compound, space group, functional, result
RhPt3Ge2, Pmc21, r²SCAN, imaginary part of the dielectric constant due to interband transitions at 0.5 eV 40; imaginary part of the dielectric constant due to interband transitions at 0.75 eV 38; imaginary part of the dielectric constant due to interband transitions at 1 eV 34; imaginary part of the dielectric constant due to interband transitions at 1.25 eV 34; imaginary part of the dielectric constant due to interband transitions at 1.5 eV 26; imaginary part of the dielectric constant due to interband transitions at 2 eV 22
Au5In4, C2/m, r²SCAN, imaginary part of the dielectric constant due to interband transitions at 0.5 eV 107; imaginary part of the dielectric constant due to interband transitions at 0.75 eV 82; imaginary part of the dielectric constant due to interband transitions at 1 eV 46; imaginary part of the dielectric constant due to interband transitions at 1.25 eV 29; imaginary part of the dielectric constant due to interband transitions at 1.5 eV 26; imaginary part of the dielectric constant due to interband transitions at 2 eV 18
ordered SrPtGa₀.₅Al₀.₅, "Ibam, No. 72", r²SCAN, imaginary part of the dielectric constant due to interband transitions at 3 eV 7.7; imaginary part of the dielectric constant due to interband transitions at 5 eV 4.0
ordered Ba₀.₅Sr₀.₅Si₂, "C222₁, No. 20", r²SCAN, imaginary part of the dielectric constant due to interband transitions at 0.5 eV 4.8; imaginary part of the dielectric constant due to interband transitions at 0.75 eV 3.4; imaginary part of the dielectric constant due to interband transitions at 1 eV 5.1; imaginary part of the dielectric constant due to interband transitions at 1.25 eV 7.1; imaginary part of the dielectric constant due to interband transitions at 1.5 eV 28; imaginary part of the dielectric constant due to interband transitions at 2 eV 24
BaCuAgSn2, I-4m2, r²SCAN, imaginary part of the dielectric constant due to interband transitions at 3 eV 10; imaginary part of the dielectric constant due to interband transitions at 5 eV 5.8
Y2CuAu3Ga4, P-4m2, r²SCAN, imaginary part of the dielectric constant due to interband transitions at 3 eV 11; imaginary part of the dielectric constant due to interband transitions at 5 eV 6.9
Mg₂Zr₃Au₃, "P6₃/mcm, No. 193", r²SCAN, imaginary part of the dielectric constant due to interband transitions at 3 eV 11; imaginary part of the dielectric constant due to interband transitions at 5 eV 6.7
HfCoRuIn, "F4̄3m, No. 216", r²SCAN, imaginary part of the dielectric constant due to interband transitions at 3 eV 16; imaginary part of the dielectric constant due to interband transitions at 5 eV 11
BaCu₂Ga, "P6₃/mmc, No. 194", r²SCAN, imaginary part of the dielectric constant due to interband transitions at 0.5 eV 27; imaginary part of the dielectric constant due to interband transitions at 0.75 eV 19; imaginary part of the dielectric constant due to interband transitions at 1 eV 20; imaginary part of the dielectric constant due to interband transitions at 1.25 eV 18; imaginary part of the dielectric constant due to interband transitions at 1.5 eV 14; imaginary part of the dielectric constant due to interband transitions at 2 eV 13
Mg₆Pd₂In, "Immm, No. 71", r²SCAN, imaginary part of the dielectric constant due to interband transitions at 3 eV 6.0; imaginary part of the dielectric constant due to interband transitions at 5 eV 2.7
Ta₃Zn₄, "I4/mmm, No. 139", r²SCAN, imaginary part of the dielectric constant due to interband transitions at 3 eV 16; imaginary part of the dielectric constant due to interband transitions at 5 eV 12
La₂Cu₂Al, "Immm, No. 71", r²SCAN, imaginary part of the dielectric constant due to interband transitions at 0.5 eV 68; imaginary part of the dielectric constant due to interband transitions at 0.75 eV 52; imaginary part of the dielectric constant due to interband transitions at 1 eV 39; imaginary part of the dielectric constant due to interband transitions at 1.25 eV 41; imaginary part of the dielectric constant due to interband transitions at 1.5 eV 31; imaginary part of the dielectric constant due to interband transitions at 2 eV 19
TiAl3-type Pd₃In, -, r²SCAN, imaginary part of the dielectric constant due to interband transitions at 0.5 eV 19; imaginary part of the dielectric constant due to interband transitions at 0.75 eV 18; imaginary part of the dielectric constant due to interband transitions at 1 eV 21; imaginary part of the dielectric constant due to interband transitions at 1.25 eV 27; imaginary part of the dielectric constant due to interband transitions at 1.5 eV 29; imaginary part of the dielectric constant due to interband transitions at 2 eV 20
La₂NiIr₃, "R3̄m, No. 166", r²SCAN, imaginary part of the dielectric constant due to interband transitions at 3 eV 16; imaginary part of the dielectric constant due to interband transitions at 5 eV 10
Ba₂AuZn₅, "Cmcm, No. 63", r²SCAN, imaginary part of the dielectric constant due to interband transitions at 0.5 eV 106; imaginary part of the dielectric constant due to interband transitions at 0.75 eV 68; imaginary part of the dielectric constant due to interband transitions at 1 eV 50; imaginary part of the dielectric constant due to interband transitions at 1.25 eV 38; imaginary part of the dielectric constant due to interband transitions at 1.5 eV 27; imaginary part of the dielectric constant due to interband transitions at 2 eV 14
La2Rh4ZnGa3, P-4m2, r²SCAN, imaginary part of the dielectric constant due to interband transitions at 3 eV 13; imaginary part of the dielectric constant due to interband transitions at 5 eV 5.4
TiRh₃, "P6₃/mmc, No. 194", r²SCAN, imaginary part of the dielectric constant due to interband transitions at 0.5 eV 51; imaginary part of the dielectric constant due to interband transitions at 0.75 eV 45; imaginary part of the dielectric constant due to interband transitions at 1 eV 38; imaginary part of the dielectric constant due to interband transitions at 1.25 eV 33; imaginary part of the dielectric constant due to interband transitions at 1.5 eV 38; imaginary part of the dielectric constant due to interband transitions at 2 eV 42
La₂AuGa₂, "C2/m, No. 12", r²SCAN, imaginary part of the dielectric constant due to interband transitions at 3 eV 8.8; imaginary part of the dielectric constant due to interband transitions at 5 eV 8.3
Sc₂TiRh₃, "Cmmm, No. 65", r²SCAN, imaginary part of the dielectric constant due to interband transitions at 3 eV 13; imaginary part of the dielectric constant due to interband transitions at 5 eV 13
MgZrPdAu, "F4̄3m, No. 216", r²SCAN, imaginary part of the dielectric constant due to interband transitions at 3 eV 8.2; imaginary part of the dielectric constant due to interband transitions at 5 eV 9.2
Sr3Ta4O12, Im-3, r²SCAN, imaginary part of the dielectric constant due to interband transitions at 0.5 eV 5.6; imaginary part of the dielectric constant due to interband transitions at 0.75 eV 1.5; imaginary part of the dielectric constant due to interband transitions at 1 eV 0.46; imaginary part of the dielectric constant due to interband transitions at 1.25 eV 0.18; imaginary part of the dielectric constant due to interband transitions at 1.5 eV 0.09; imaginary part of the dielectric constant due to interband transitions at 2 eV 0.03
Sc₃TaCo₄, "Pmmm, No. 47", r²SCAN, imaginary part of the dielectric constant due to interband transitions at 0.5 eV 52; imaginary part of the dielectric constant due to interband transitions at 0.75 eV 20; imaginary part of the dielectric constant due to interband transitions at 1 eV 12; imaginary part of the dielectric constant due to interband transitions at 1.25 eV 13; imaginary part of the dielectric constant due to interband transitions at 1.5 eV 15; imaginary part of the dielectric constant due to interband transitions at 2 eV 16
Sc₃Pd₂PtIn₃, "P6̄2m, No. 189", r²SCAN, imaginary part of the dielectric constant due to interband transitions at 0.5 eV 27; imaginary part of the dielectric constant due to interband transitions at 0.75 eV 25; imaginary part of the dielectric constant due to interband transitions at 1 eV 32; imaginary part of the dielectric constant due to interband transitions at 1.25 eV 26; imaginary part of the dielectric constant due to interband transitions at 1.5 eV 25; imaginary part of the dielectric constant due to interband transitions at 2 eV 24
Ni7Si2Sb, I4/mmm, r²SCAN, imaginary part of the dielectric constant due to interband transitions at 3 eV 8.7; imaginary part of the dielectric constant due to interband transitions at 5 eV 8.0
Sr₃Pd₂As₃, "Cmcm, No. 63", r2SCAN+rVV10, imaginary part of the dielectric constant due to interband transitions at 3 eV 10; imaginary part of the dielectric constant due to interband transitions at 5 eV 6.0
Ca5Cu2Sn5, Immm, r²SCAN, imaginary part of the dielectric constant due to interband transitions at 3 eV 14; imaginary part of the dielectric constant due to interband transitions at 5 eV 5.5
LaSc2Pd3, P4/mmm, r²SCAN, imaginary part of the dielectric constant due to interband transitions at 3 eV 7.2; imaginary part of the dielectric constant due to interband transitions at 5 eV 11
iridium monoboride, "Cmcm, No. 63", r²SCAN, imaginary part of the dielectric constant due to interband transitions at 3 eV 20; imaginary part of the dielectric constant due to interband transitions at 5 eV 17
Mg₃Au₄Al₂, "C2/m, No. 12", r²SCAN, imaginary part of the dielectric constant due to interband transitions at 3 eV 10; imaginary part of the dielectric constant due to interband transitions at 5 eV 3.5
YRh₄Ge₆, "I4̄2m, No. 121", r²SCAN, imaginary part of the dielectric constant due to interband transitions at 0.5 eV 35; imaginary part of the dielectric constant due to interband transitions at 0.75 eV 17; imaginary part of the dielectric constant due to interband transitions at 1 eV 16; imaginary part of the dielectric constant due to interband transitions at 1.25 eV 13; imaginary part of the dielectric constant due to interband transitions at 1.5 eV 10; imaginary part of the dielectric constant due to interband transitions at 2 eV 20
Ti2Ta3B6, Cmmm, r²SCAN, imaginary part of the dielectric constant due to interband transitions at 3 eV 15; imaginary part of the dielectric constant due to interband transitions at 5 eV 11
LaMnCuGe₂, "I4̄m2, No. 119", r²SCAN, imaginary part of the dielectric constant due to interband transitions at 3 eV 14; imaginary part of the dielectric constant due to interband transitions at 5 eV 10